Computed values

## R-3m NaHoS2(10-14) on Pa-3 PtP2(100)
r2SCAN+rVV10 results
work of separation: 0.78 J/m²
shortest distance across: 2.23 Å
interface dipole: -2.16 eV

## NaBa₂AcSe₄ (P2/m)
HSE results
calculated least direct gap: 2.30 eV
calculated band gap with spin-orbit coupling: 2.17 eV
calculated least direct gap with spin-orbit coupling: 2.17 eV

## Sc₃Mg₂Tc (Cmmm)
r²SCAN results
formation energy: -0.16 eV per atom

## Ca₂InRuO₆ (P2₁/c), 99Ru Mössbauer spectrum
r²SCAN results
isomer shift against Ru metal (Ru): 0.05 mm/s
quadrupole coupling (Ru): -0.08 mm/s

## C4H3ClO4 (P21/c)
r2SCAN+rVV10 results
electrons per atom (filled shells, Cl 3p): 5.0
band centre from the valence band top (filled shells, Cl 3p): -2.51 eV

## CeAuIn (P6̄2m)
r²SCAN results
elastic constant (C11): 120 GPa
elastic constant (C12): 41.4 GPa
elastic constant (C13): 69.1 GPa
elastic constant (C33): 111 GPa
elastic constant (C44): 43.6 GPa

## La(CN₂)Cl (P2₁/m), calculated at 600 K
r²SCAN results
lattice thermal conductivity within one 100 nm grain (a): 2.0 W/(m K)
lattice thermal conductivity within one 100 nm grain (b): 1.8 W/(m K)
lattice thermal conductivity within one 100 nm grain (c): 1.2 W/(m K)

## Ti₃N₂ (P3̄m1), (0001) surface plane
r²SCAN results
adsorption energy of whole NH3 in r2SCAN: -0.86 eV

## MgAl₂O₄(111)/AlGaN₂(100) [wurtzite (11-20)] heterojunction
r2SCAN+rVV10 with HSE06 band edges results
valence offset (film less substrate): -0.98 eV
conduction offset (film less substrate): 1.90 eV

## Sn3Ge (P-4m2)
r²SCAN results
nearest neighbours (Sn–Ge): 2.69 Å
nearest neighbours (Sn–Sn): 2.81 Å

## Cu₄(NH₃)(CN₂)₂ (P6₃mc)
r²SCAN results
gap slope with pressure: -53.9 meV/GPa
calculated gap slope with log volume: 2.37 eV
calculated least direct gap slope with log volume: 2.73 eV
hydrostatic bulk modulus: 44.0 GPa

## Ca4Nb2O9 (P21/c), neutral O vacancy, site 4e at 0.05 0.7 0.75, O-rich
r²SCAN results
formation energy: 6.48 eV